DFT results

* monoclinic Li2ZrO3 (space group C2/c), electrons: r2SCAN + spin-orbit coupling Seebeck coefficient at room temperature and a carrier concentration of 1e+18 cm⁻³ -486 μV K⁻¹, Seebeck coefficient at room temperature and a carrier concentration of 1e+19 cm⁻³ -291 μV K⁻¹, Seebeck coefficient at room temperature and a carrier concentration of 1e+20 cm⁻³ -121 μV K⁻¹, Seebeck coefficient at room temperature and a carrier concentration of 1e+21 cm⁻³ -57 μV K⁻¹
* Se₂TeY₂ (space group Immm, orthorhombic): full matrix elements in PBEsol, on HSE06's bands μn computed using full matrix elements 80 cm²/(V s), full-matrix-element hole mobility 90 cm²/(V s)
* CrNaO₅V (space group C2/c, monoclinic): r2SCAN+U energy above the hull (EAH) 36 meV per atom, density 3.63 g/cm3
* OSb₂Se₂ (space group C2/m, monoclinic): HSE06 + spin-orbit coupling electrical conductivity per relaxation time σ/τ of the undoped material in its most conductive direction at 900 K 0.016 ×10¹⁸ per Ω m s, relaxation-time-normalized conductivity at 900 K (undoped, second-highest principal value) 0.0018 ×10¹⁸ per Ω m s, smallest principal value of intrinsic σ/τ at 900 K 0.0014 ×10¹⁸ per Ω m s
* Al₄O₇Sn (space group Pmn2₁, orthorhombic), Si_Al, site 4b at 0.12 0.17 0: r2SCAN with HSE06 band edges ε(+/0) − Ev 3.85 eV, Ec − ε(+/0) 0.82 eV
* AlC₂GeNb₄ (space group P-6m2, hexagonal): PET-OMat-S (machine-learned potential) lowest q = 0 optical phonon frequency ν_opt (minus sign if imaginary) 86.77 cm^-1
* Ca₂O₈Pb₃ (space group C2/m, monoclinic), at 5 GPa: DFT (r2SCAN) longest Ca bond length in the first coordination shell 2.462 angstrom, ΔV/V -4.404 %
* BaSbO(BO3) (space group Pnma), holes: HSE06 + spin-orbit coupling peak thermoelectric power factor per relaxation time at room temperature 30 ×10¹⁰ W/(m K² s), peak thermoelectric power factor per relaxation time at 600 K 42 ×10¹⁰ W/(m K² s), peak thermoelectric power factor per relaxation time at 900 K 47 ×10¹⁰ W/(m K² s)